- ZnLa2Si (space group Imm2, no. 44): r²SCAN partial DOS of La 5d states at E_F per eV and La atom 0.61, partial DOS of La 4f states at E_F per eV and La atom 0.096, partial DOS of Zn 3d states at E_F per eV and Zn atom 0.011, partial DOS of Si 3p states at E_F per eV and Si atom 0.22
- Ga4Cu2Y3 (space group C2/m, no. 12): r²SCAN partial DOS of Y 4d states at E_F per eV and Y atom 0.71, partial DOS of Cu 3d states at E_F per eV and Cu atom 0.10, partial DOS of Ga 4s states at E_F per eV and Ga atom 0.016, partial DOS of Ga 4p states at E_F per eV and Ga atom 0.25